At the HSE06 level, Bi2Se2IBr (#156) shows a computed direct band gap of 1.80 eV, a computed band gap with SOC of 0.82 eV and a computed minimum vertical band gap in the presence of SOC of 0.85 eV.
According to r2SCAN, TiVC2 (R-3m) has a rigidity modulus of 217 GPa, a tensile modulus of 522 GPa, a Poisson's ratio of 0.20, a density of 5.39 g/cm^3, an inverse volume compressibility of 293 GPa and a universal anisotropy index (5G_V/GR + KV/KR − 6) of 0.04.
At the r2SCAN+rVV10 level, HfGe2 (010) [Cmcm] covered by HfW2 (100) [Fd-3m] shows a W_sep of 4.85 J/m^2, a closest atomic contact across the interface of 2.61 angstrom and a work function of the film minus that of the substrate of 0.325 eV.
At the SevenNet-l3i5 (machine-learned potential) level, cubic PuAl3 (remark: not the ground state) shows an enthalpy of formation of -0.10 eV per atom. In experiments on PuAl3 (phase not stated), the formation enthalpy is -180.8 kJ/mol, or -0.4685 eV/atom.
At the r2SCAN+rVV10 level, ReTe2Cl12 (#2) shows a rigidity modulus of 6.5 GPa, a tensile modulus of 17.1 GPa, a Poisson's ratio of 0.31, a density of 3.56 g/cm^3, an inverse volume compressibility of 14.5 GPa and a universal anisotropy index (5G_V/GR + KV/KR − 6) of 1.7.
According to r2SCAN, Y2Zr4Al3C3 (#15) has an EF-referenced center of mass of the occupied C 2p partial DOS of -2.74 eV.
According to r2SCAN+rVV10, C17H16BrClN2Pt (P-1) has a zz component of the Br electric-field-gradient tensor in its principal axis system of 73.3 ×10²¹ V/m², a (Vxx − Vyy)/Vzz at the Br site of 0.11, a Br quadrupolar coupling constant CQ (absolute value) of 547 MHz, a maximum bromine nuclear quadrupole resonance (NQR) frequency of 274 MHz, a zz component of the Cl electric-field-gradient tensor in its principal axis system of 15.6 ×10²¹ V/m² and a (Vxx − Vyy)/Vzz at the Cl site of 0.15.
At the r2SCAN level, TiCo2Al3 (P4/mmm) shows a density of states at the Fermi energy of 0.45 per eV per atom.